First-principles data

Q: What does OFR2 give for ErZrCo2 (Fm-3m) (remark: another spin order may be lower)?
A: The total magnetic moment per formula unit is 4.11 μB.

Task: estimate the r2SCAN result for La5RhGe2 (Pbam).
Answer: total magnetic moment per formula unit 0.79 μB

Task: estimate the r²SCAN+rVV10 result for NaSbS2 (P21/c).
Answer: total magnetic moment per formula unit 0.00 μB

Task: estimate the r²SCAN+rVV10 result for NbWMn4AlSi (R3m).
Answer: total magnetic moment per formula unit 2.0 μB

Task: estimate the PBEsol result for MnSnTi2O6 (R3) (remark: another spin order may be lower).
Answer: total magnetic moment per formula unit 5.0 μB

Q: What does HSEsol give for C15 GdFe2 (Fd-3m)?
A: The total magnetic moment per formula unit is 3.19 μB.

Q: What does BEEF-vdW give for Cr3B4 (Immm)?
A: The total magnetic moment per formula unit is 0.00 μB.

Task: estimate the PBEsol result for La3Hf2N6 (I4/mmm).
Answer: total magnetic moment per formula unit 0.00 μB

Task: estimate the r2SCAN result for WCrAl (P3m1).
Answer: total magnetic moment per formula unit 0.00 μB

Task: estimate the r2SCAN result for HfNb5C4 (C2/m).
Answer: total magnetic moment per formula unit 0.00 μB

Q: What does r2SCAN give for V2FeCoPtNi3 (Imm2) (remark: another spin order may be lower)?
A: The total magnetic moment per formula unit is 6.35 μB.

Q: What does r2SCAN give for CoMnN2 (R3m)?
A: The total magnetic moment per formula unit is 0.00 μB.

Task: estimate the r2SCAN result for URuGa (P-62m).
Answer: total magnetic moment per formula unit 2.0 μB

Task: estimate the r²SCAN+rVV10 result for C11H13CuNO6 (P21).
Answer: total magnetic moment per formula unit 1.00 μB

Q: What does HSE06 give for Sr2Zr7O16 (R-3)?
A: The total magnetic moment per formula unit is 0.00 μB.

Task: estimate the r2SCAN result for A-site-ordered perovskite BaLaCo2O6 (P4/mmm) (remark: doubtful).
Answer: total magnetic moment per formula unit 4.71 μB